r²SCAN run on AgLa₂Ni₄Sn₃ [P4̄m2] finished: energy above the convex hull = 51 meV/atom, energy of cohesion = 4.37 eV/atom, DOS at the Fermi level = 0.71 per eV per atom, band value of the electronic specific heat coefficient = 16.6 mJ/(mol K²), crystal density = 8.11 g/cm³, E_form (SOC) = -0.456 eV/atom
r²SCAN run on IrMn₄Ti₅ [P4/mmm] finished: energy above the convex hull = 16 meV/atom, energy of cohesion = 4.68 eV/atom, DOS at the Fermi level = 0.67 per eV per atom, band value of the electronic specific heat coefficient = 15.8 mJ/(mol K²), crystal density = 7.86 g/cm³, E_form (SOC) = -0.335 eV/atom
PBEsol+DMFT run on TiNbTe [P4/nmm] finished: electronic heat capacity coefficient = 7.089 mJ/(mol K²)
GGA-PBEsol run on zinc-blende CSi finished: mean linear expansion coefficient α at 300 K = 2.320 ppm/°C, Grüneisen γ(300 K) = 0.705, C_p(300 K) = 27.30 J/(mol K), entropy (298.15 K) = 17.150 J/(mol K) [experiment: linear thermal expansion coefficient 4.7 10⁻⁶/K (β), heat capacity 27 J/(mol K) (3C, 298 K), standard entropy 16.61 J/(mol K) (β, cubic, 298 K); CSi (phase not stated): Grüneisen parameter 0.76 (300 K)]
r2SCAN+U run on MgMnO₆Si₂ [C2/c] finished: C_V,m at 50 K = 18 J/(mol K), C_V,m at 100 K = 60 J/(mol K), C_V,m at 200 K = 127 J/(mol K), C_V,m at 298 K = 166 J/(mol K), C_V,m at 600 K = 218 J/(mol K), C_V,m at 1000 K = 237 J/(mol K)
r²SCAN run on BaBe2Si2O7 [Pmn21] finished: C_V,m at 50 K = 25 J/(mol K), C_V,m at 100 K = 64 J/(mol K), C_V,m at 200 K = 131 J/(mol K), C_V,m at 298 K = 182 J/(mol K), C_V,m at 600 K = 256 J/(mol K), C_V,m at 1000 K = 282 J/(mol K)
r²SCAN run on CaMg₅Pd₂ [Immm] finished: energy above the convex hull = 40 meV/atom, energy of cohesion = 2.76 eV/atom, DOS at the Fermi level = 0.50 per eV per atom, band value of the electronic specific heat coefficient = 9.44 mJ/(mol K²), crystal density = 3.55 g/cm³
r²SCAN run on Ta2Co3Zn2 [R-3m] finished: energy above the convex hull = 123 meV/atom, energy of cohesion = 4.80 eV/atom, DOS at the Fermi level = 0.36 per eV per atom, band value of the electronic specific heat coefficient = 5.88 mJ/(mol K²), crystal density = 11.39 g/cm³, E_form (SOC) = -0.089 eV/atom
harmonic phonons (r2SCAN+U, with PBEsol+U's Born charges) run on CdCu₉O₂₆Rb₂V₆ [Pm] finished: ratio of upper to lower edge of the lowest phonon band gap (r2SCAN+U, 1 if no gap) = 1.03, phonon zero-point energy E_ZP from r2SCAN with a Hubbard U correction = 66.1 meV/atom, lattice vibrational entropy at 298 K from r²SCAN+U harmonic phonons = 959 J/(mol K), harmonic lattice specific heat at T = 298 K at the r²SCAN+U level = 840 J/(mol K)
r²SCAN run on Ca₃Ge₂N₂ [P2₁/m] finished: energy above the convex hull = 22 meV/atom, energy of cohesion = 4.26 eV/atom, DOS at the Fermi level = 0.13 per eV per atom, band value of the electronic specific heat coefficient = 2.10 mJ/(mol K²), crystal density = 3.67 g/cm³
PBEsol+DMFT run on NiSi2 [C2/m], on the lattice of PtSi2 finished: electronic heat capacity coefficient = 2.424 mJ/(mol K²)
r²SCAN run on Ag₂Cr₂PdS₆ [C2/m] finished: C_V,m at 50 K = 63 J/(mol K), C_V,m at 100 K = 132 J/(mol K), C_V,m at 200 K = 216 J/(mol K), C_V,m at 298 K = 244 J/(mol K), C_V,m at 600 K = 266 J/(mol K), C_V,m at 1000 K = 272 J/(mol K)